Computed values

| Crystal | Symmetry | System | Functional | Remark | Result |
|---|---|---|---|---|---|
| tetragonal Cu4Pt5 | No. 139 | - | MACE-MPA-0 (machine-learned potential) | - | lowest ω_opt(Γ) (< 0 if imaginary) 78.41 1/cm |
| Sr4Ir0.25Rh0.75O6 | No. 167 | chemically disordered alloy | r2SCAN | - | volume 14.7 Å^3/atom |
| KTlGeO4 | P21/m | - | r2SCAN | - | energy above the convex hull 66 meV per atom; cohesive energy (E_coh) 4.05 eV/atom; theoretical density 5.53 g/cm3; energy of formation including the spin-orbit interaction -1.440 eV/atom |
| CsK2ScI6 | R3 | - | r²SCAN+rVV10 | - | unsigned quadrupole coupling constant (QCC) of Sc 1.00 MHz; frequency of the uppermost Sc NQR line 0.215 MHz |
| AgBiW2O8 | C2/m | - | r2SCAN | - | minimum tungsten–oxygen bond distance d_min 1.77 Å; minimum silver–oxygen bond distance d_min 2.26 Å; minimum bismuth–oxygen bond distance d_min 2.29 Å |
| monoclinic CuInO8W2 | No. 15 | - | HSE06 | - | mean interatomic distance between indium and its 6 nearest neighbouring atoms 2.164 Å |
| orthorhombic CaO8TeZr2 | No. 65 | nitrogen replacing oxygen (NO), Wyckoff position 4j (0, 0.28, 0.5) | r²SCAN with HSE06 band edges | - | (+/0) thermodynamic transition level above the valence band edge 1.04 eV; (+/0) thermodynamic transition level below the conduction band edge 2.89 eV; (0/-) thermodynamic transition level above the valence band edge 2.37 eV; (0/-) thermodynamic transition level below the conduction band edge 1.57 eV |
| tetragonal CaGe2Ru2 | No. 139 | - | r2SCAN | - | electron-phonon resistivity at 300 K 26.0 micro-ohm cm |
| monoclinic Cs2Hf2O5 | No. 12 | - | r2SCAN | - | E_f -3.03 eV/atom |
| cubic CdMg2Nd | No. 225 | - | r2SCAN | - | volume 24.6 Å^3/atom |
| CsCl-type IrSc | - | (211) facet | r2SCAN | - | work function 3.50 eV |
| tetragonal PVZr | No. 129 | - | r2SCAN | - | plasma frequency 3.66 eV; root-mean-square Fermi velocity 3.56 ×10⁵ m/s; λ × ρ_0 14.0 ×10⁻¹⁶ Ω m²; minimum plasma energy ħω_p 2.88 eV; max. plasma freq. 3.99 eV; resistivity–mean free path product along the best axis 12.0 ×10⁻¹⁶ Ω m² |
| trigonal Ca7Li2Mg12P12S2 | No. 156 | gap: G0W0, wavelength: 589, thickness: 500 | r²SCAN with independent particles and G0W0's gap, at 589 nm | - | n at 589 nm (for ħω < direct E_g) 2.59; birefringence at 589 nm (if below the direct band gap) 0.037 |
| cubic nickel disilicide (111)/orthorhombic SrGd2O4(101) | - | - | r²SCAN+rVV10 with HSE06 band edges | this method failed a lab check: a barrier's change between two metals on one substrate; 4f levels left out | n-SBH 1.13 eV; p-SBH 3.95 eV |
| Ti6VMoC4 | R3m | - | PBEsol | without LO-TO splitting | maximum zone-center phonon frequency (no LO-TO splitting) 742 1/cm |
| tetragonal GeSnTe2Zr2 | No. 115 | - | r2SCAN | - | band center ε_5p − E_F of occupied Te states -3.91 eV |